Calculated properties

| formula | symmetry | method | volume of the unit cell [Å³] | number of formula units Z |
|---|---|---|---|---|
| cubic YLaAl4 | F-43m | SevenNet-0 (machine-learned potential) | 515.1 | 4 |